{"compound": "tetragonal PdPtAuAl", "space_group": "P4mm", "method": "DFT (r2SCAN)", "convex hull distance ΔE_hull [meV atom⁻¹]": 26, "cohesive energy [eV per atom]": 4.85, "density of states at the Fermi level [per eV per atom]": 0.28, "unenhanced Sommerfeld coefficient γ [mJ/(mol K²)]": 2.60, "crystal density [g/cm^3]": 14.34, "formation enthalpy with spin-orbit coupling [eV per atom]": -0.630}
{"compound": "NbP2", "space_group": "C2/m", "system": "+2.4% uniaxial strain along [010]", "method": "PBEsol+DMFT", "γel [mJ/(mol K²)]": 0.462}
{"compound": "monoclinic Na2AgP2O7", "space_group": "C2/c", "method": "DFT (r2SCAN)", "S_vib(50 K) [J/(mol K)]": 22, "S_vib(100 K) [J/(mol K)]": 68, "S_vib(200 K) [J/(mol K)]": 161, "S_vib(298 K) [J/(mol K)]": 236, "S_vib(600 K) [J/(mol K)]": 403, "S_vib(1000 K) [J/(mol K)]": 544}
{"compound": "LaMgAgIn", "space_group": "F-43m", "method": "DFT (r2SCAN)", "convex hull distance ΔE_hull [meV atom⁻¹]": 53, "cohesive energy [eV per atom]": 3.14, "density of states at the Fermi level [per eV per atom]": 0.41, "unenhanced Sommerfeld coefficient γ [mJ/(mol K²)]": 3.84, "crystal density [g/cm^3]": 6.42}
{"compound": "Na2AgCuCl5", "space_group": "Cmc21", "method": "r²SCAN+U", "convex hull distance ΔE_hull [meV atom⁻¹]": 77, "density of states at the Fermi level [per eV per atom]": 0.38, "unenhanced Sommerfeld coefficient γ [mJ/(mol K²)]": 8.01, "crystal density [g/cm^3]": 3.14}
{"compound": "orthorhombic LiHo4Ge4", "space_group": "Pnma", "method": "DFT (r2SCAN)", "convex hull distance ΔE_hull [meV atom⁻¹]": 0.0, "density of states at the Fermi level [per eV per atom]": 0.37, "unenhanced Sommerfeld coefficient γ [mJ/(mol K²)]": 7.92, "crystal density [g/cm^3]": 8.03}
{"compound": "Mg2MnCr3S8", "space_group": "R-3m", "method": "DFT (r2SCAN)", "S_vib(50 K) [J/(mol K)]": 20, "S_vib(100 K) [J/(mol K)]": 84, "S_vib(200 K) [J/(mol K)]": 231, "S_vib(298 K) [J/(mol K)]": 346, "S_vib(600 K) [J/(mol K)]": 574, "S_vib(1000 K) [J/(mol K)]": 749}
{"compound": "monoclinic K2ScPaTe4", "space_group": "P2/m", "method": "r²SCAN+rVV10", "convex hull distance ΔE_hull [meV atom⁻¹]": 23, "cohesive energy [eV per atom]": 4.17, "density of states at the Fermi level [per eV per atom]": 0.32, "unenhanced Sommerfeld coefficient γ [mJ/(mol K²)]": 6.00, "crystal density [g/cm^3]": 5.31, "formation enthalpy with spin-orbit coupling [eV per atom]": -1.293}
{"compound": "tetragonal Y3Ru2In", "space_group": "P4/mmm", "system": "biaxially strained by +2% in the (110) plane, cell otherwise fixed", "method": "PBEsol+DMFT", "γel [mJ/(mol K²)]": 8.544}
{"compound": "monoclinic ordered CoSbTe0.5S0.5", "space_group": "P21", "method": "PBEsol+DMFT", "γel [mJ/(mol K²)]": 1.914}
{"compound": "tetragonal Ti33Ge2Si13", "space_group": "I422", "method": "r²SCAN, harmonic", "upper-to-lower edge frequency ratio of the lowest phonon band gap (r2SCAN, 1 if no gap)": 1, "r2SCAN ZPE [meV atom⁻¹]": 47.1, "r²SCAN-calculated S_vib at 298 K [J/(mol K)]": 1114}
{"compound": "Y2Mn2O5", "space_group": "P-3m1", "method": "PET-OMat, harmonic, on a structure that the potential relaxed and DFT didn't", "MLIP ratio of the top to the bottom of the first phonon gap (1 if gapless)": 1.04, "zero-point vibrational energy (ZPVE) from a machine-learning interatomic potential [meV atom⁻¹]": 52.3, "MLIP vibrational entropy S_vib at 298 K [J/(mol K)]": 219.6}
{"compound": "cubic MgZrPd2", "space_group": "Fm-3m", "method": "PBEsol+DMFT", "γel [mJ/(mol K²)]": 5.740}
{"compound": "rhombohedral ordered Ba0.25Sr0.75Si2", "space_group": "R32", "method": "DFT (r2SCAN)", "directionally averaged linear coefficient of thermal expansion (CTE) at 300 K [ppm/°C]": 10.96, "overall Grueneisen parameter (T = 300 K)": 1.300, "isobaric heat capacity at 300 K [J/(mol K)]": 68.73, "entropy at 298.15 K [J/(mol K)]": 91.53}
{"compound": "RuCoNiAl", "space_group": "I-4m2", "system": "(100) surface, 5.4 Å film", "method": "PBEsol+DMFT", "γel [mJ/(mol K²)]": 40.40}
{"compound": "monoclinic La4Sn5Ge2", "space_group": "P2/m", "method": "DFT (r2SCAN)", "convex hull distance ΔE_hull [meV atom⁻¹]": 10, "cohesive energy [eV per atom]": 4.40, "density of states at the Fermi level [per eV per atom]": 0.39, "unenhanced Sommerfeld coefficient γ [mJ/(mol K²)]": 10.2, "crystal density [g/cm^3]": 6.84, "formation enthalpy with spin-orbit coupling [eV per atom]": -0.789}
{"compound": "orthorhombic Er2Y5Pd2Te2", "space_group": "Imm2", "method": "DFT (r2SCAN)", "S_vib(50 K) [J/(mol K)]": 77, "S_vib(100 K) [J/(mol K)]": 205, "S_vib(200 K) [J/(mol K)]": 375, "S_vib(298 K) [J/(mol K)]": 481, "S_vib(600 K) [J/(mol K)]": 670, "S_vib(1000 K) [J/(mol K)]": 810}
{"compound": "TiCuSb", "space_group": "I4/mmm", "system": "(001) surface, 20.1 Å film", "method": "PBEsol+DMFT", "γel [mJ/(mol K²)]": 6.612}
{"compound": "orthorhombic Ru2PtAl3", "space_group": "Cmmm", "system": "P = 4.5 GPa", "method": "PBEsol+DMFT", "γel [mJ/(mol K²)]": 3.138}
{"compound": "trigonal Ba5Ta4O15", "space_group": "P-3m1", "method": "DFT (r2SCAN)", "Cv(50 K) [J/(mol K)]": 110, "Cv(100 K) [J/(mol K)]": 250, "Cv(200 K) [J/(mol K)]": 406, "Cv(298 K) [J/(mol K)]": 482, "Cv(600 K) [J/(mol K)]": 562, "Cv(1000 K) [J/(mol K)]": 586}
{"compound": "monoclinic Ag2Pt3O8", "space_group": "C2/m", "method": "DFT (r2SCAN)", "Cv(50 K) [J/(mol K)]": 57, "Cv(100 K) [J/(mol K)]": 110, "Cv(200 K) [J/(mol K)]": 196, "Cv(298 K) [J/(mol K)]": 248, "Cv(600 K) [J/(mol K)]": 302, "Cv(1000 K) [J/(mol K)]": 316}
{"compound": "Ti10Ga3Sb3", "space_group": "P-62m", "method": "DFT (r2SCAN)", "convex hull distance ΔE_hull [meV atom⁻¹]": 48, "cohesive energy [eV per atom]": 4.48, "density of states at the Fermi level [per eV per atom]": 0.61, "unenhanced Sommerfeld coefficient γ [mJ/(mol K²)]": 23.0, "crystal density [g/cm^3]": 6.23, "formation enthalpy with spin-orbit coupling [eV per atom]": -0.541}
{"compound": "tetragonal MoIr", "space_group": "P4/mmm", "method": "PBEsol+DMFT", "γel [mJ/(mol K²)]": 2.568}
{"compound": "tetragonal Ca2YW2O8(AsO4)", "space_group": "I41/a", "method": "DFT (r2SCAN)", "S_vib(50 K) [J/(mol K)]": 25, "S_vib(100 K) [J/(mol K)]": 88, "S_vib(200 K) [J/(mol K)]": 230, "S_vib(298 K) [J/(mol K)]": 349, "S_vib(600 K) [J/(mol K)]": 612, "S_vib(1000 K) [J/(mol K)]": 828}
{"compound": "tetragonal IrCuIn4", "space_group": "P4/mmm", "method": "DFT (r2SCAN)", "convex hull distance ΔE_hull [meV atom⁻¹]": 19, "cohesive energy [eV per atom]": 3.62, "density of states at the Fermi level [per eV per atom]": 0.46, "unenhanced Sommerfeld coefficient γ [mJ/(mol K²)]": 6.48, "crystal density [g/cm^3]": 9.37, "formation enthalpy with spin-orbit coupling [eV per atom]": -0.177}
{"compound": "cubic LuRu3B", "space_group": "Pm-3m", "system": "constrained to the HfRu3B lattice", "method": "PBEsol+DMFT", "γel [mJ/(mol K²)]": 19.530}
{"compound": "rhombohedral Bi2Se2S", "space_group": "R3m", "method": "r²SCAN+rVV10", "Cv(50 K) [J/(mol K)]": 59.0, "Cv(100 K) [J/(mol K)]": 96.5, "Cv(200 K) [J/(mol K)]": 116.0, "Cv(298 K) [J/(mol K)]": 120.5, "Cv(600 K) [J/(mol K)]": 123.5, "Cv(1000 K) [J/(mol K)]": 124.5}
{"compound": "hexagonal BaPuN2", "space_group": "P63/mmc", "method": "DFT (r2SCAN)", "convex hull distance ΔE_hull [meV atom⁻¹]": 0.0, "cohesive energy [eV per atom]": 4.91, "density of states at the Fermi level [per eV per atom]": 0.03, "unenhanced Sommerfeld coefficient γ [mJ/(mol K²)]": 0.28, "crystal density [g/cm^3]": 9.54, "formation enthalpy with spin-orbit coupling [eV per atom]": -1.239}
{"compound": "Hf4TiC5", "space_group": "I4/m", "system": "(100) surface, 3.6 Å film", "method": "PBEsol+DMFT", "γel [mJ/(mol K²)]": 12.63}
{"compound": "trigonal Hf2NbSe3Te3", "space_group": "P3m1", "method": "PBEsol+DMFT", "γel [mJ/(mol K²)]": 12.096}
{"compound": "LaPtGeO", "space_group": "P4/nmm", "method": "DFT (r2SCAN)", "convex hull distance ΔE_hull [meV atom⁻¹]": 7, "cohesive energy [eV per atom]": 6.12, "density of states at the Fermi level [per eV per atom]": 0.29, "unenhanced Sommerfeld coefficient γ [mJ/(mol K²)]": 2.72, "crystal density [g/cm^3]": 9.28, "formation enthalpy with spin-orbit coupling [eV per atom]": -2.026}
{"compound": "Al–Hf–O–N glass (21.6 at.% Al, 18.4 at.% Hf, 41.4 at.% O and 18.6 at.% N)", "method": "r²SCAN+rVV10", "remark": "a learned potential made the glass", "vibrational contribution to the entropy at 300 K [k_B per atom]": 2.02, "zero-point energy per atom [meV atom⁻¹]": 79.8}